Calculations on HfSn2 (P6222) with r2SCAN meta-GGA yield a (ρλ)_max (worst transport axis) of 19.8 ×10⁻¹⁶ Ω m².
With r2SCAN meta-GGA, we obtain for intermetallic CoNi$_4$Pt$_7$ (P$\bar{1}$, No. 2) a (ρλ)_max (worst transport axis) of 11.6 ×10⁻¹⁶ Ω m² and a transport spin polarization of 27 %.
Calculations on Hf3Ru2Au (P4/mmm) with r2SCAN meta-GGA yield a (ρλ)_max (worst transport axis) of 21.5 ×10⁻¹⁶ Ω m².
With r2SCAN meta-GGA, we obtain for Rh$_3$Sb$_2$Te$_2$ (P2$_1$/c, No. 14) a (ρλ)_max (worst transport axis) of 52.4 ×10⁻¹⁶ Ω m².
With r2SCAN meta-GGA, we obtain for intermetallic TaNbNiRh (P4mm, No. 99) a (ρλ)_max (worst transport axis) of 20.7 ×10⁻¹⁶ Ω m².
With r2SCAN meta-GGA, we obtain for intermetallic Zr$_6$Co$_2$Ag (Immm, No. 71) a (ρλ)_max (worst transport axis) of 32.2 ×10⁻¹⁶ Ω m².
With r2SCAN meta-GGA, we obtain for La2AgAl (P4/mmm) a (ρλ)_max (worst transport axis) of 26.4 ×10⁻¹⁶ Ω m².
Calculations on Zr2InB2 (Cmmm) with r2SCAN meta-GGA yield a (ρλ)_max (worst transport axis) of 20.2 ×10⁻¹⁶ Ω m².
With r2SCAN meta-GGA, we obtain for the lanthanum gallium germanide La$_2$Ga$_2$Ge (Cmcm, No. 63) a (ρλ)_max (worst transport axis) of 225 ×10⁻¹⁶ Ω m².
Calculations on Sr2Ni4GeP3 (P4mm) with r2SCAN meta-GGA yield a (ρλ)_max (worst transport axis) of 25.9 ×10⁻¹⁶ Ω m².
Calculations on Mg2PdGa (P21/m) with r2SCAN meta-GGA yield a (ρλ)_max (worst transport axis) of 19.0 ×10⁻¹⁶ Ω m².
Calculations on Y$_8$AsP$_3$Se$_4$ (R$\bar{3}$m, No. 166) with r2SCAN meta-GGA yield a (ρλ)_max (worst transport axis) of 27.5 ×10⁻¹⁶ Ω m².
With r2SCAN meta-GGA, we obtain for Sr2NiIr2 (Immm) a (ρλ)_max (worst transport axis) of 188 ×10⁻¹⁶ Ω m².
Calculations on RuNbO4 (I41md) with r2SCAN meta-GGA yield a (ρλ)_max (worst transport axis) of 298 ×10⁻¹⁶ Ω m² and a transport spin polarization of -100 %.
With r2SCAN meta-GGA, we obtain for the cobalt platinum germanide CoPtGe$_2$ (P2$_1$/m, No. 11) a (ρλ)_max (worst transport axis) of 59.4 ×10⁻¹⁶ Ω m².
With r2SCAN meta-GGA, we obtain for Pd14PtTe (Amm2) a (ρλ)_max (worst transport axis) of 20.4 ×10⁻¹⁶ Ω m² and a transport spin polarization of -5 %.